Computed values

Au₄TiSc₅ (P4/mmm, No. 123) by r2SCAN -> K_0 101 GPa
sodium gallate (NaGaO₂) (R-3m, No. 166) by r2SCAN -> K_0 137 GPa
CrSmB₄ (Pbam, No. 55) by r2SCAN -> K_0 198 GPa
fergusonite dysprosium niobate by r2SCAN -> K_0 156 GPa
CoFe₁₄Si (Cmmm, No. 65) by r2SCAN -> K_0 177 GPa
Pt₈LaCaB₂ (P6/mmm, No. 191) by r2SCAN -> K_0 190 GPa
BiAlBa₂O₆ (Fm-3m, No. 225) by PBEsol -> K_0 140 GPa
Ga₈Cu₃Pd (Pm-3m, No. 221) by r2SCAN -> K_0 96 GPa
VTaO₄ (Cmmm, No. 65) by r2SCAN -> K_0 227 GPa
Cu₄YLa (Immm, No. 71) by r2SCAN -> K_0 80 GPa
InCsSb₄ (Pnma, No. 62) by r2SCAN -> K_0 21 GPa
Cd₄Au₂K (I4/mmm, No. 139) by r2SCAN -> K_0 60 GPa
Ru₂CaO₆ (P-31m, No. 162) by r2SCAN+rVV10 -> K_0 116 GPa
TiMo6 (R-3m) by r2SCAN -> K_0 248 GPa
Sn₄Cu₂Ba₃ (C2/m, No. 12) by r2SCAN -> K_0 42 GPa
B₄PAs₂Sb (Pmm2, No. 25) by PBEsol -> K_0 136 GPa